Simulation summary

| Compound | Space group | Method | Cell volume per atom [Å^3/atom] |
|---|---|---|---|
| monoclinic Sr6ZnNb2O12 | C2/m, #12 | r2SCAN | 14.4 |